DFT results

- KNa2Ge3S6 (P-1): DFT-HSE06 cell volume 645.6 Å³, number of atoms in the cell 24
- GaAsO4 (Pnma): DFT-HSE06 cell volume 274.3 Å³, number of atoms in the cell 24, volume per atom 11.43 Å³
- ZrNbAg6 (Amm2): PET-MAD-S 1.6 (machine-learned potential) cell volume (Z = 6) 875.6 Å³
- Rb4AuCl3 (Pm-3m): DFT-PBEsol cell volume 291.2 Å³, number of atoms in the cell 8, volume per atom 36.40 Å³
- SnTiO3 (P21/m): DFT-PBEsol cell volume 141.5 Å³, number of atoms in the cell 10
- Li7Rh (Fm-3m): DFT-PBEsol cell volume (32 atoms) 487.4 Å³
- Mo3W3Ir4Ni2 (Imm2): DFT-PBEsol cell volume (24 atoms) 340.4 Å³, volume per atom 14.18 Å³
- GdBi3O6 (P-42m): r2SCAN+rVV10 cell volume (Z = 8) 1350 Å³